intermetallic Na<sub>2</sub>MgPb (P6<sub>3</sub>/mmc, No. 194) / DFT (r2SCAN) / formation energy from the elements: -0.3 eV atom⁻¹
Ni<sub>9</sub>Si<sub>2</sub>O<sub>15</sub> (P1, No. 1) / r2SCAN+U / formation energy from the elements: -1.5 eV atom⁻¹
NaLiAgBi (Pbam) / r2SCAN+rVV10 / formation energy from the elements: -0.2 eV atom⁻¹
intermetallic ZrNiAl (P-62m, No. 189) / DFT (PBE) (remark: doubtful: it includes the strain energy of another functional's geometry) / formation energy from the elements: -0.6 eV atom⁻¹
BeSTe<sub>4</sub> (I-4, No. 82) / DFT (PBE) (remark: doubtful: it includes the strain energy of another functional's geometry) / formation energy from the elements: 0.1 eV atom⁻¹
yttrium platinum boride YPt<sub>2</sub>B (P6<sub>2</sub>22, No. 180) / DFT (r2SCAN) / formation energy from the elements: -1.1 eV atom⁻¹
ordered In<sub>0.5</sub>Ga<sub>0.5</sub>S (P6<sub>3</sub>mc, No. 186) / rev-vdW-DF2 / formation energy from the elements: -0.6 eV atom⁻¹
TlLaSe2 (P63/mmc) / r2SCAN+rVV10 / formation energy from the elements: -1.6 eV atom⁻¹
U<sub>3</sub>Si<sub>2</sub>C (P4/mbm, No. 127) / DFT (r2SCAN) / formation energy from the elements: -0.4 eV atom⁻¹
barium gadolinium tungsten oxide Ba<sub>2</sub>GdWO<sub>6</sub> (Fm-3m, No. 225) / DFT (r2SCAN) / formation energy from the elements: -3.1 eV atom⁻¹
potassium tetrachloroborate (KBCl<sub>4</sub>) (Cmcm, No. 63) / r2SCAN+rVV10 / formation energy from the elements: -1.6 eV atom⁻¹
BePbSiO<sub>4</sub> (Cm, No. 8) / DFT (r2SCAN) / formation energy from the elements: -2.5 eV atom⁻¹
intermetallic CsBaBi (P4/nmm, No. 129) / DFT (r2SCAN) / formation energy from the elements: -0.9 eV atom⁻¹
intermetallic Zr<sub>2</sub>VRe<sub>3</sub> (P6<sub>3</sub>/mmc, No. 194) / SevenNet-l3i5 (machine-learned potential) / formation energy from the elements: -0.4 eV atom⁻¹
nickel manganese sulfide NiMnS<sub>2</sub> (R-3m, No. 166) / DFT (r2SCAN) / formation energy from the elements: -0.6 eV atom⁻¹
lithium lanthanum phosphide Li<sub>3</sub>La<sub>3</sub>P<sub>4</sub> (R-3m, No. 166) / r2SCAN+rVV10 / formation energy from the elements: -1.4 eV atom⁻¹
intermetallic Mg<sub>2</sub>RhAl (F-43m, No. 216) / DFT (PBEsol) / formation energy from the elements: -0.4 eV atom⁻¹
TiSi<sub>2</sub>N<sub>4</sub> (P6<sub>3</sub>/mmc, No. 194), non-spin-polarized / r2SCAN+rVV10 / formation energy from the elements: -1.3 eV atom⁻¹
hafnium niobium nitride HfNbN (P4/nmm, No. 129) / DFT (r2SCAN) / formation energy from the elements: -1.2 eV atom⁻¹
NaLuC<sub>2</sub>O<sub>6</sub> (C2/c, No. 15) / PBE0 / formation energy from the elements: -2.2 eV atom⁻¹
potassium silver chloride KAg<sub>3</sub>Cl<sub>4</sub> (Pm-3m, No. 221) / DFT (r2SCAN) (remark: doubtful: it includes the strain energy of another functional's geometry) / formation energy from the elements: -1.0 eV atom⁻¹
W<sub>2</sub>O<sub>3</sub>Cl<sub>4</sub> (C2/m, No. 12) / r2SCAN+rVV10 / formation energy from the elements: -1.7 eV atom⁻¹
zirconium monochloride (ZrCl) (P-3m1, No. 164) / vdW-DF3-opt2 / formation energy from the elements: -1.4 eV atom⁻¹ [lab value: ZrCl (R-3m): formation enthalpy -63 kcal/mol (single crystal, 298.15 K)]
TaMoN2 (Imm2) / DFT (PBEsol) / formation energy from the elements: -0.9 eV atom⁻¹